r2SCAN+D3(BJ)-ATM+SOC gives SrGaBS4 in P4/nbm a volume of the unit cell of 312.5 Å³ and a number of atoms in the cell of 14.
HSE predicts that AuGaSe<sub>2</sub> in P4<sub>2</sub>/m has a volume of the unit cell (8 atoms) of 271.6 Å³.
GGA-PBE gives L12 ScAl<sub>3</sub> a volume of the unit cell of 69.20 Å³, a number of atoms in the cell of 4 and a volume per atom of 17.30 Å³.
SCAN predicts that AgRhS<sub>2</sub> in R-3m has a volume of the unit cell (hexagonal axes) of 230.0 Å³, a number of formula units Z of 3 and a volume per atom of 19.16 Å³.
r²SCAN gives Cu3PtCo4O8 in R-3m a volume of the unit cell (hexagonal axes) of 476.4 Å³ and a number of formula units Z of 3.
r²SCAN gives K2NiF4-type Eu<sub>2</sub>TiO<sub>4</sub> a volume of the unit cell of 185.9 Å³, a number of formula units Z of 2 and a volume per atom of 13.28 Å³.
BEEF-vdW predicts that Pt<sub>5</sub>NiPdSi<sub>2</sub> in I-4m2 has a volume of the unit cell of 297.2 Å³, a number of atoms in the cell of 18 and a volume per atom of 16.51 Å³.
r2SCAN+rVV10 predicts that Au<sub>2</sub>SCl<sub>2</sub> in P-1 has a volume of the unit cell of 222.1 Å³ and a number of atoms in the cell of 10.
PBE+D3(BJ) predicts that BVCSn in R3m has a volume of the unit cell (hexagonal axes) of 148.2 Å³ and a number of atoms in the cell of 12.
GGA-PBEsol predicts that In<sub>4</sub>AlAsP<sub>3</sub>Sb in P1 has a volume of the unit cell of 262.7 Å³ and a number of atoms in the cell of 10.
HSEsol gives Nb<sub>2</sub>CuGe in P4/mmm a volume of the unit cell of 60.62 Å³, a number of formula units Z of 1 and a volume per atom of 15.16 Å³.
r²SCAN predicts that TiRuCN in Pmm2 has a volume of the unit cell (Z = 1) of 39.23 Å³.
GGA-PBEsol predicts that gamma-CuI in F-43m has a volume of the unit cell (Z = 4) of 209.5 Å³.
GGA-PBEsol gives WMoGeSi<sub>3</sub> in Amm2 a volume of the unit cell of 164.7 Å³, a number of formula units Z of 2 and a volume per atom of 13.72 Å³.
r²SCAN gives Li<sub>6</sub>TlSn<sub>3</sub> in P2<sub>1</sub>/m a volume of the unit cell of 395.4 Å³ and a number of formula units Z of 2.
HSE gives YbAgGe in P-62m a volume of the unit cell of 194.9 Å³ and a number of formula units Z of 3.
r2SCAN+rVV10 predicts that WFeBi<sub>2</sub> in C2/m has a volume of the unit cell (96 atoms) of 2237 Å³.
rVV10 gives Sn<sub>2</sub>SeS<sub>3</sub> in R-3m a volume of the unit cell (hexagonal axes) of 898.2 Å³ and a number of atoms in the cell of 36.
r2SCAN+rVV10 gives Ag<sub>2</sub>GeO<sub>3</sub> in Cmc2<sub>1</sub> a volume of the unit cell of 336.5 Å³ and a number of atoms in the cell of 24.
GGA-PBEsol predicts that ZrCoNiZn in F-43m has a volume of the unit cell of 214.4 Å³ and a number of formula units Z of 4.
MACE-MPA-0 (machine-learned potential) predicts that Li2BiAsO6 in R3 has a volume of the unit cell (hexagonal axes) of 342.8 Å³, a number of atoms in the cell of 30 and a volume per atom of 11.43 Å³.
LDA predicts that In2CdF4 in I4/mmm has a volume of the unit cell of 217.0 Å³, a number of formula units Z of 2 and a volume per atom of 15.50 Å³.
r2SCAN+D4 predicts that (HF)<sub>3</sub>(NF<sub>3</sub>) in R3 has a volume of the unit cell (hexagonal axes, 30 atoms) of 343.2 Å³ and a volume per atom of 11.44 Å³.
rev-vdW-DF2 gives Cu<sub>2</sub>NCl in P-6m2 a volume of the unit cell of 190.1 Å³ and a number of formula units Z of 3.